DFT results

1. Na₂Ba₆Mn₂Ta₂O₁₇ (space group P3̄m1): r²SCAN + SOC orbital moment per Mn atom (M ∥ c) -0.022 Bohr magnetons, orbital moment μ_L of Mn for spins parallel to the a axis -0.021 Bohr magnetons
2. BaPd2Ge (space group R-3m): r2SCAN meta-GGA Ba-5d N(E_F) per eV per Ba atom 0.48, Pd-4d N(E_F) per eV per Pd atom 0.32, Ge-4s N(E_F) per eV per Ge atom 0.041, Ge-4p N(E_F) per eV per Ge atom 0.79
3. magnesia (space group Ibam), temp. 300 K: r2SCAN meta-GGA lattice thermal conductivity κ_L 40 W m⁻¹ K⁻¹, lattice thermal conductivity without isotope scattering 41 W m⁻¹ K⁻¹, lattice thermal conductivity at a grain size of 100 nm 20 W m⁻¹ K⁻¹, lattice contribution to the thermal diffusivity 15 mm²/s, volumetric heat capacity at constant volume 2.67 MJ/(m³ K), anharmonic phonon line width in % of frequency (heat-capacity-weighted average) 0.77 [expt.: MgO (cubic, Fm-3m): thermal conductivity = 37.7 W/(m K) (311 K)]
4. Rb₂BaZn₂O₄ (rubidium barium zinc oxide) (space group C2/m): r2SCAN meta-GGA DOS effective mass m_d* of the conduction band 0.41 mₑ, 300 K effective density of conduction-band states N_C 6.5e+18 per cm³, energy difference between the first and second conduction bands 2.37 eV, m_h* 2.7 mₑ, density of states effective mass of holes 5.4 mₑ, effective DOS N_v (T = 300 K) 3.2e+20 per cm³
5. NaTlRuF₆ (sodium thallium ruthenium fluoride) (space group P312): r2SCAN meta-GGA DOS effective mass m_d* of the conduction band 6.0 mₑ, 300 K effective density of conduction-band states N_C 3.7e+20 per cm³, E(next same-spin CB) − E(lowest CB) 0.01 eV, E_CBM(opposite spin) − E_CBM 1.66 eV, m_h* 13 mₑ, density of states effective mass of holes 8.8 mₑ
6. Li2Sc2NpS6 (space group C2/m), 237Np Mössbauer spectrum: r2SCAN meta-GGA Np IS vs. NpAl₂ -5 mm/s
7. Pt₇ZnGe₂ (platinum zinc germanide) (space group I4/mmm): r2SCAN meta-GGA electronic density of states at the Fermi level N(E_F) 0.47 per eV per atom
8. aluminium arsenide (space group P4₂/mnm): r2SCAN meta-GGA E_form -0.56 eV atom⁻¹ [expt.: AlAs (F-43m): formation enthalpy = -27 kcal/mol]